Simulation summary

Within r2SCAN meta-GGA, moissanite-6H (carborundum) is found to have a lattice thermal conductivity along a at 300 K by the Boltzmann equation in r2SCAN of 420.67 W/(m K), a lattice thermal conductivity along b at 300 K by the Boltzmann equation in r2SCAN of 420.67 W/(m K), a lattice thermal conductivity along c at 300 K by the Boltzmann equation in r2SCAN of 267.18 W/(m K), a free path beyond which half of the heat is carried at 300 K by the Boltzmann equation in r2SCAN of 640.8 nm, a mean lattice thermal conductivity with one isotope of each element at 300 K by the Boltzmann equation in r2SCAN of 416.96 W/(m K) and a share of the heat-carrying phonons' scattering that is by four-phonon collisions at 300 K by the Boltzmann equation in r2SCAN of 1.1 %. When SiC (P63mc) is measured, the thermal conductivity is 490 W/(m K) (6H, single crystal, in the basal plane, 300 K, high purity) and the thermal conductivity is 273 W/(m K) (6H, single crystal, along c, 300 K, semi-insulating).
Within r2SCAN meta-GGA, TlHgRu$_{2}$O$_{8}$ (C2/m, no. 12) is found to have an energy above hull of 133 meV/atom, a cohesive energy of 3.90 eV/atom, a density of 6.40 g/cm³ and a formation energy with spin-orbit coupling of -0.721 eV/atom.
The (01-12) surface of Cr2AlC (R3m) (ending in Cr over C, Cr and Al and, on the other side, ending in Al over Cr) was studied in r2SCAN meta-GGA, where its mean surface energy equals 1.86 J/m² and its mean tensile surface stress averaged over directions equals 0.6 N/m.
the hexagonal NbSe$_{2}$(0001)/hexagonal Re(0001) interface was studied in r²SCAN+rVV10, where its work of separation equals 2.01 J/m², its shortest distance across equals 2.54 Å and its contact potential equals 0.802 eV.